First-principles data

r²SCAN+rVV10 run on (1 1 0) BiCa2 surface (I4/mmm), top layer a half-occupied layer of Ca, then CaBi finished: tensile surface stress averaged over directions = 0.2 N/m
r²SCAN run on Gd2US5 (Pnma), (100) surface, ending in half a plane of S over U finished: tensile surface stress averaged over directions = 0.2 N/m
r²SCAN run on (0 1 0) Al2NiTb surface (Cmcm), top layer Tb, then 2 Al finished: tensile surface stress averaged over directions = 0.4 N/m
r²SCAN run on (1 0 1) RuV2Ti2 surface (I4/mmm), top layer a half-occupied layer of Ru, then V finished: tensile surface stress averaged over directions = 2.1 N/m
r²SCAN run on ZnSe (Fm-3m), (210) surface, ending in ZnSe over ZnSe finished: tensile surface stress averaged over directions = 0.3 N/m
r²SCAN+U run on FeTi2O5 (Cmcm), (100) surface, ending in FeTi2O5 over FeTi2O5 finished: tensile surface stress averaged over directions = 2.0 N/m
r²SCAN run on (0 0 1) VBi3O7 surface (P-1), top layer Bi, then O finished: tensile surface stress averaged over directions = 0.4 N/m
r²SCAN run on (01-12) Ti5In2N3 surface (R-3m), top layer In, then Ti, Ti, N and TiN finished: tensile surface stress averaged over directions = 2.5 N/m